First-principles data

Compound & Space group & Case & Theory & Result & measured \\
\hline
Mg2Ir3Ge & R-3m & - & DFT-r2SCAN & energy width ΔE of the hyperbolic window 0.00 eV; mean interband ε″ (800–2500 nm) 46 & - \\
Mg₄Fe₃GaO₄(BO₃)₄ & Pm & - & r2SCAN+U, with HSE06's ε∞ & top of the phonon spectrum at Γ with the LO–TO correction applied 1479 1/cm; 1/ε_∞ − 1/ε_0 0.1972 & - \\
DyPtAl & Pnma & - & DFT-r2SCAN & mass density 10.94 g/cm^3; decomposition energy (negative if stable) -71 meV atom⁻¹; Fermi-level density of states 0.44 per eV per atom & - \\
Ca5P8 & C2/m & - & DFT-r2SCAN & ΔE_f -1.08 eV atom⁻¹ & - \\
AsCl₃(001) surface & P2₁2₁2₁ & - & r2SCAN+rVV10 & surface ionization potential 7.59 eV & - \\
NaAuF₄ & I4/mcm & - & DFT-r2SCAN & closest Au–F contact distance 1.94 Å; closest Na–F contact distance 2.42 Å & - \\
Sc8GaS4 & I4/m & - & DFT-r2SCAN & Im ε_inter at ħω = 0.5 eV 45; Im ε_inter at ħω = 0.75 eV 50; Im ε_inter at ħω = 1 eV 32; Im ε_inter at ħω = 1.25 eV 24; Im ε_inter at ħω = 1.5 eV 16; Im ε_inter at ħω = 2 eV 13 & - \\
WO₃ & P2₁/c & Co at an interstitial site (Coᵢ) & DFT-HSE06 & emission bandwidth at 300 K for electron capture by a center of charge +3 0.65 eV & - \\
Zn₄ZrTiO₈ & C2/m & - & DFT-r2SCAN & modulus of the titanium nuclear quadrupole coupling e²Qq/h 17.8 MHz; highest nuclear quadrupole resonance frequency of titanium 3.79 MHz & - \\
BaAu₄Sn₁₂ & Im-3 & - & DFT-r2SCAN & elastic stiffness C11 112 GPa; elastic stiffness C12 44.6 GPa; elastic stiffness C44 23.6 GPa & - \\
Cu₂AlBSe₄ & I-4 & H at an interstitial site (Hᵢ) & DFT-HSE06 & E(+1/−1) - E_VBM 0.63 eV; E_CBM - E(+1/−1) 2.00 eV & - \\
Cs₂B₁₂Br₁₂ & R-3 & - & DFT-r2SCAN & band gap E_g neglecting spin-orbit coupling (r2SCAN) 3.19 eV & - \\
Sr₂YbMoO₆ & P2₁/c & - & r2SCAN+U & mean Bader basin volume V_Bader of Sr 16.4 Å^3; mean Bader basin volume V_Bader of Yb 12.0 Å^3; mean Bader basin volume V_Bader of Mo 9.1 Å^3; mean Bader basin volume V_Bader of O 13.8 Å^3 & - \\
cubic perovskite KMnF3 & Pm-3m & - & HSEsol & G_iso 32.0 GPa; Young's modulus (isotropic average) 83.8 GPa; isotropic Poisson ratio ν 0.307; elastic stiffness constant C11 132 GPa; elastic stiffness constant C12 42.5 GPa; elastic stiffness constant C13 42.5 GPa & shear modulus 30.96 GPa (perovskite, single crystal, 298 K, Hill average of single-crystal constants, ultrasonic pulse), Poisson's ratio 0.294 (perovskite, single crystal, 298 K, Hill average of single-crystal constants, ultrasonic pulse), C11 115.3 GPa (perovskite, 293 K, sound velocity), C12 39.7 GPa (perovskite, 293 K, sound velocity) \\
YAlP₂ & P3m1 & - & vdW-DF2 & V/N 27.3 Å3/atom & - \\
YCo₂Sb₂ & I4/mmm & - & DFT-r2SCAN & site-resolved magnetic moment (Co) 0.97 μ_B & - \\